Simulation summary

Task: estimate the r2SCAN result for Y2Cu4GaGe3 (P-4m2).
Answer: imaginary part of the interband dielectric function at 0.5 eV 66, imaginary part of the interband dielectric function at 0.75 eV 31, imaginary part of the interband dielectric function at 1 eV 23, imaginary part of the interband dielectric function at 1.25 eV 15, imaginary part of the interband dielectric function at 1.5 eV 14 and imaginary part of the interband dielectric function at 2 eV 18

Q: What does r2SCAN give for rhombohedral ZrAl8C7 (R-3m, rhombohedral)?
A: The pressure derivative of the highest mode frequency is 5.7 cm-1/GPa, the mode Grüneisen parameter γ(ω_max) is 1.16, the min. Grüneisen γ (modes ≥ 50 cm-1) is 0.67 and the bulk modulus B is 179 GPa.

Q: What does r2SCAN give for cubic Ba3Nb4O12 (Im-3m, cubic)?
A: The modulus of rigidity (G) is 115 GPa and the Young's modulus is 287 GPa.

Task: estimate the r2SCAN result for monoclinic YCu2Se3 (C2/m, monoclinic).
Answer: Y 4d projected DOS at the Fermi level (states/eV per Y atom) 0.21, Cu 3d projected DOS at the Fermi level (states/eV per Cu atom) 0.63 and Se 4p projected DOS at the Fermi level (states/eV per Se atom) 0.73

Q: What does r2SCAN give for tetragonal TmBi2O4Cl (P4/mmm, tetragonal)?
A: The √⟨u²⟩ per Cartesian component for Tm at 298 K is 0.075 Å, the √⟨u²⟩ per Cartesian component for Bi at 298 K is 0.073 Å, the √⟨u²⟩ per Cartesian component for O at 298 K is 0.083 Å and the √⟨u²⟩ per Cartesian component for Cl at 298 K is 0.128 Å.

Task: estimate the r²SCAN+rVV10 result for a-C61B25H14 (2.478 g/cc) (remark: a learned potential made the glass; this method failed its lab check; its conductivities tend to be low).
Answer: Allen–Feldman thermal conductivity κAF at room temperature 1.68 W m-1 K-1 and thermal diffusivity at room temperature 0.762 mm²/s

Task: estimate the r²SCAN+rVV10 result for LiGaTeS (I212121).
Answer: ΔEf -0.92 eV per atom

Q: What does SOGGA give for tetragonal Zr2MoSb (P4/mmm, tetragonal)?
A: The density of states within about 0.2 eV of the Fermi energy is 0.678 states/eV per atom and the Fermi-surface average of vF is 4.261 10⁵ m/s.

Task: estimate the r²SCAN+rVV10 result for triclinic C12H16B2CaO6 (P-1, triclinic).
Answer: second-order elastic constant C24 0.6 GPa, second-order elastic constant C25 0.8 GPa, second-order elastic constant C26 -1.0 GPa, second-order elastic constant C34 3.6 GPa, second-order elastic constant C35 -1.4 GPa and second-order elastic constant C36 0.0 GPa

Task: estimate the r2SCAN result for largely disordered Mo3Ba on an a-ZrO2 substrate, interfacial oxygen 2 nm⁻² (remark: a learned potential made the glass; this method failed its lab check).
Answer: effective metal work function 3.467 eV

Q: What does r2SCAN give for monoclinic MgScAlO4 (P2/m, monoclinic)?
A: The volume is 10.7 Å3/atom.

Q: What does r2SCAN give for tetragonal TaTiIr2Rh2Zn2 (P-4m2, tetragonal) (2 + 2 superlattice)?
A: The ΔEf is -0.74 eV per atom.

Q: What does r2SCAN give for hexagonal La2O3 (P-3m1) (-1% uniaxial strain along [1-100])?
A: The avg. transverse strain εT is 0.447 %.

Q: What does r²SCAN+rVV10 give for orthorhombic Zn2SnSiN4 (Pmn21, orthorhombic)?
A: The ΔEf is -0.57 eV per atom.

Q: What does r2SCAN give for orthorhombic Ti2Rh5Au (Pbam, orthorhombic)?
A: The bare intraband plasma frequency ħω_p is 4.46 eV, the minimum unscreened plasma energy over polarizations is 3.90 eV, the position of the lowest plasmon resonance is 21.55 eV, the solar absorptivity of the opaque material is 35 %, the visible light transmittance of a 10 nm film is 9 % and the width of the hyperbolic frequency range is 0.00 eV.

Task: estimate the MACE-MPA-0 (machine-learned potential) result for tetragonal BaCaMg2 (P4/mmm, tetragonal).
Answer: ΔEf -0.03 eV per atom

Task: estimate the r²SCAN+U result for CaCoF6 (P-1).
Answer: ΔEf -2.70 eV per atom

Q: What does r2SCAN give for Mg3ScAlN4 (P21/c)?
A: The mass density is 3.16 g/cc, the formation energy with respect to competing phases is 40 meV atom⁻¹ and the crystal binding energy relative to isolated atoms is 4.86 eV per atom.

Task: estimate the r²SCAN+U result for monoclinic FeSeO4·H2O (C2/c, monoclinic).
Answer: volume 11.0 Å3/atom

Task: estimate the PET-MAD-S 1.6 (machine-learned potential) result for monoclinic Cd3HgZn2Te6 (Cm, monoclinic).
Answer: G_VRH 15.84 GPa, E_Hill 42.05 GPa, isotropic Poisson ratio (VRH) 0.328, longitudinal wave velocity of the polycrystalline aggregate 3.199 km s⁻¹, transverse sound velocity vt of the polycrystalline aggregate 1.619 km s⁻¹ and elastic-constant Debye temperature TD 168.7 K

Q: What does HSE06 + SOC give for electrons in NbO2F (Ima2)?
A: The thermoelectric power at 900 K and a carrier density of 1e+18 cm⁻³ is -700 uV/K, the thermoelectric power at 900 K and a carrier density of 1e+19 cm⁻³ is -502 uV/K, the thermoelectric power at 900 K and a carrier density of 1e+20 cm⁻³ is -304 uV/K and the thermoelectric power at 900 K and a carrier density of 1e+21 cm⁻³ is -121 uV/K.

Q: What does r2SCAN give for K2TlYF6 (R3)?
A: The zz component of the Tl electric-field-gradient tensor in its principal axis system is 4.31 ×10²¹ V/m², the asymmetry parameter of the electric field gradient at Tl is 0.00, the zz component of the Y electric-field-gradient tensor in its principal axis system is 1.89 ×10²¹ V/m² and the asymmetry parameter of the electric field gradient at Y is 0.00.

Task: estimate the r²SCAN+rVV10 result for a BN (0001) (P63/mmc)/NiSi2 (111) (Fm-3m) junction (remark: this method missed its lab check).
Answer: film's out-of-plane static permittivity 3.27

Task: estimate the r2SCAN result for AcSF (P4/nmm).
Answer: electron DOS mass mde 0.48 m_0, conduction band effective density of states Nc at room temperature 8.4e+18 cm^-3, splitting between the lowest and second-lowest conduction bands 1.43 eV, mh 1.4 m_0, valence-band density-of-states effective mass 3.1 m_0 and hole effective density of states (Nv) at room temperature 1.4e+20 cm^-3

Q: What does r2SCAN give for monoclinic Y6FePd2 (P21/c, monoclinic)?
A: The ΔEf is -0.30 eV per atom.

Q: What does r2SCAN give for orthorhombic Ta6NbRu5 (Immm, orthorhombic)?
A: The volume is 16.0 Å3/atom.

Q: What does HSE06 give for monoclinic K2Cd2SeS2 (C2/m, monoclinic)?
A: The calculated Eg is 1.78 eV.

Q: What does r²SCAN + SOC give for β-PbO2 (P42/mnm) (remark: The undoped crystal's own electrons and holes change the coefficient by 10 μV/K or more up to 10²⁰ per cm³ at 300 K, up to 10²¹ at 600 K and up to 10²¹ at 900 K, and the second set's often at heavier doping and lower temperature too. Those values, of which some even have their sign reversed, hang on the overlap, and on giving electrons and holes the same relaxation time. r2SCAN can close a real gap. HSE06 gives these bands a gap of 0.07 eV)?
A: The intrinsic electrical conductivity in the a direction divided by the relaxation time at room temperature is 8.5 ×10¹⁸ per Ω m s, the intrinsic electrical conductivity in the a direction divided by the relaxation time at 600 K is 14 ×10¹⁸ per Ω m s, the intrinsic electrical conductivity in the a direction divided by the relaxation time at 900 K is 20 ×10¹⁸ per Ω m s, the c-axis electrical conductivity per relaxation time σ/τ of the undoped material at room temperature is 11 ×10¹⁸ per Ω m s, the c-axis electrical conductivity per relaxation time σ/τ of the undoped material at 600 K is 17 ×10¹⁸ per Ω m s and the c-axis electrical conductivity per relaxation time σ/τ of the undoped material at 900 K is 24 ×10¹⁸ per Ω m s.

Task: estimate the r2SCAN result for triclinic Ba2InPuO6 (P-1, triclinic).
Answer: volume magnetization μ0M 0.22 T

Task: estimate the HISS result for CdRhNiPb (F-43m).
Answer: calculated Eg 0.00 eV

Task: estimate the vdW-DF-cx result for monoclinic C24H28N2O4 (C2/c, monoclinic).
Answer: calculated minimum direct energy gap 1.721 eV

Task: estimate the r²SCAN+rVV10 with HSE06 band edges result for BaSnO3 (100) (Pm-3m) covered by RbCl (100) (Fm-3m).
Answer: valence band offset of RbCl with respect to BaSnO3 -1.08 eV and conduction band offset of RbCl with respect to BaSnO3 2.63 eV